Simulation summary

YScPdZn [P4mm] was studied in r2SCAN, where its V_zz(Pd) equals -4.63 ×10²¹ V/m², its asymmetry parameter of the electric field gradient at Pd equals 0.00, its magnitude of the Pd quadrupole coupling constant equals 73.9 MHz, its frequency of the uppermost Pd NQR line equals 22.2 MHz, its V_zz(Zn) equals -0.16 ×10²¹ V/m² and its asymmetry parameter of the electric field gradient at Zn equals 0.00. La2Hf2O5Se2 [I4/mmm] was studied in MACE-MPA-0 (machine-learned potential), where its Voigt–Reuss–Hill shear modulus equals 49.27 GPa, its modulus of elasticity (Hill average) equals 126.7 GPa, its elastic stiffness coefficient c11 equals 197.1 GPa, its elastic stiffness coefficient c12 equals 72.31 GPa, its elastic stiffness coefficient c13 equals 60.67 GPa and its elastic stiffness coefficient c33 equals 128.4 GPa. Within r2SCAN, CdSnF6 [R-3] is found to have an electron polaron coupling constant α of 3.83, a polaronic binding energy of a conduction electron of 162 meV, an electron effective mass including polaronic renormalisation of 1.3 m0 and a mean energy of the longitudinal polar phonons of 40 meV. CaYMg [I4mm] was studied in r2SCAN, where its mean-field ordering temperature equals 94 K. Within r2SCAN+rVV10, the TiSi (001) (Pnma)/Ba2Bi2O5 (100) (P21/c) interface (remark: this method failed a lab check: work of separation) is found to have a W_sep of 1.38 J m-2. Within r2SCAN+rVV10, FeTa2S6 [C2/m] is found to have a volume dependence of the magnetic moment, ∂ln m/∂ln V of 0.16 and a hydrostatic bulk modulus of 33.3 GPa. Within r2SCAN, Na4Sm3TmS8 [R-3m] is found to have an E_above_hull of 4 meV atom⁻¹ and a mass per unit volume of 4.32 g/cm3. Cs2CeAg2Se4 [C2/m] was studied in r2SCAN+rVV10, where its formation energy per atom equals -1.3 eV atom⁻¹. A mercury interstitial (Hg_i) in cinnabar (HgS) [P3221] (under the most favorable growth conditions for the defect) was studied in r2SCAN+rVV10 with HSE06 band edges, where its defect formation energy at the valence band maximum (q = +2) equals -0.61 eV. Within r2SCAN, TiVCAs [P63mc] is found to have a V_zz(Ti) of 1.24 ×10²¹ V/m², an asymmetry parameter of the electric field gradient at Ti of 0.00, a magnitude of the Ti quadrupole coupling constant of 7.43 MHz, a frequency of the uppermost Ti NQR line of 1.59 MHz, a V_zz(V) of -0.85 ×10²¹ V/m² and an asymmetry parameter of the electric field gradient at V of 0.00. Within r2SCAN+rVV10, the BeF2 (10-10) (P3121)/MgF2 (100) (P42/mnm) interface is found to have a minimum interfacial distance of 1.59 Å. Ir2NbGa [P4/mmm] was studied in r2SCAN, where its worst-axis ρ_0λ equals 11.0 ×10⁻¹⁶ Ω m². Co2Ni3Ag [P4/mmm] (-1.5% biaxial strain in the (001) plane) was studied in PBEsol, where its DOS near E_F (about ±0.2 eV) equals 0.972 states/eV per atom, its spin polarisation near the Fermi level equals -69.02 %, its max. atomic spin moment m_s equals 1.719 μB, its elastic strain energy equals 3.741 meV atom⁻¹ and its mean in-plane normal stress in the tension-positive convention equals -3.836 GPa. Ni5Al2Si [Pbam] was studied in r2SCAN, where its first-neighbor distance r(Ni–Si) equals 2.30 Å and its first-neighbor distance r(Ni–Al) equals 2.42 Å. Rb3YBi2S6 [C2/m] was studied in r2SCAN+rVV10, where its first-neighbor distance r(Y–S) equals 2.77 Å, its first-neighbor distance r(Bi–S) equals 2.84 Å and its first-neighbor distance r(Rb–S) equals 3.28 Å. Within r2SCAN+rVV10, Mn4Rh4Bi3Sb [P-43m] is found to have a DOS near E_F (about ±0.4 eV) of 0.620 states/eV per atom, a spin polarisation near the Fermi level of 1.08 %, a max. atomic spin moment m_s of 4.176 μB and a MnRhSb–MnRhBi mixing energy (F-43m endmembers as reference) of 0.428 meV atom⁻¹. Within r2SCAN, HfZrMnRh [F-43m] is found to have a density of states at the Fermi energy of 0.30 per eV per atom. CsNaHgSe [P4/nmm] was studied in r2SCAN+rVV10, where its electron DOS mass m_de equals 0.62 m0, its effective density of states in the conduction band at 300 K equals 1.2e+19 cm⁻³, its spacing of the two lowest CBs equals 0.00 eV, its hole eff. mass equals 2.0 m0, its hole DOS mass m_dh equals 4.5 m0 and its N_V (300 K) equals 2.4e+20 cm⁻³. Within PBEsol, Sr2CuZn2Sb3 [P63/mmc] is found to have a formation energy per atom of -0.6 eV atom⁻¹. C20H5F5 [P-1] was studied in r2SCAN+rVV10, where its ⟨q_Bader⟩(C) equals 0.15 e and its ⟨q_Bader⟩(F) equals -0.67 e. SrNiGeN [P4/nmm] was studied in r2SCAN, where its worst-axis ρ_0λ equals 38.8 ×10⁻¹⁶ Ω m². Within HSE06, N on O's site in MgSn(BO3)2 [R-3] is found to have an ε(3+/2+) − E_v of 0.41 eV, an E_c − ε(3+/2+) of 5.44 eV, an ε(2+/+) − E_v of 1.03 eV, an E_c − ε(2+/+) of 4.82 eV, an ε(+/0) − E_v of 1.67 eV and a donor ionization energy (+/0) of 4.17 eV. Within r2SCAN, Cr3Ru [Pm-3n] (lattice fixed to that of Cr3Co) is found to have a DOS near E_F (about ±0.2 eV) of 1.198 states/eV per atom, a Voigt–Reuss–Hill shear modulus of 139.0 GPa, a modulus of elasticity (Hill average) of 373.4 GPa, an elastic stiffness coefficient c11 of 644.2 GPa, an elastic stiffness coefficient c12 of 274.1 GPa and an elastic stiffness coefficient c44 of 114.6 GPa. HfMoO4 [I41/amd] was studied in r2SCAN+U, where its m_e* equals 1.10 m0. Within PET-MAD-S 1.6 (machine-learned potential), ScTa2In3 [Cmmm] is found to have a formation energy per atom of 0.0 eV atom⁻¹. Within r2SCAN+rVV10, La4SbAsS2 [P2/m] is found to have a worst-axis ρ_0λ of 27.3 ×10⁻¹⁶ Ω m². Within HSE06, a lithium–phosphorus defect pair (Li_Ga–P_N) in wurtzite GaN [P63mc] (remark: Li_Ga–P_N can rearrange into a lower defect) is found to have a metastable ε(+/0) − E_v of 1.07 eV, a metastable donor ionization energy (+/0) of 2.12 eV, a metastable acceptor ionization energy (0/-) of 1.22 eV and a metastable E_c − ε(0/-) of 1.97 eV. Within r2SCAN+U, CaNiTi2O6 [C2/c] (remark: has imaginary modes) is found to have a most imaginary phonon frequency of -19 cm-1, a max. phonon frequency of 871 cm-1 and a highest Γ-point LO phonon wavenumber of 871 cm-1. Within r2SCAN, SrAg5Ge2 [Immm] is found to have a small-sphere absorption in water over the 400–700 nm range of 24 μm²/μm³ and a small-sphere absorption in water over the 700–1350 nm range of 6.4 μm²/μm³. Within r2SCAN, Co6InAs4 [P-6m2] is found to have a mean energy of the filled arsenic 4s states measured from the Fermi level of -12.39 eV, an occupation n_4p per As atom of 3.7 and a mean energy of the filled arsenic 4p states measured from the Fermi level of -5.10 eV. Rb3Ti2Cl9 [Cmc21] was studied in r2SCAN+U+rVV10, where its volume equals 27 Å³/atom. Within r2SCAN+rVV10, PtSeS [C2/m] is found to have a band-gap shift per unit pressure of -208 meV/GPa, a calculated V(dE_g/dV) of 6.56 eV, a calculated logarithmic volume derivative of the minimum direct bandgap of 2.91 eV and a hydrostatic bulk modulus of 31.5 GPa.